Computed values

crystal, symmetry, theory, remark, net magnetic moment [μB/formula unit]
NiFe2Mn, "P4/mmm, #123", OFR2, doubtful, 3.01
Ni4CoMnMg2N2, "I4/mmm, #139", SCAN, not the ground state, 5.39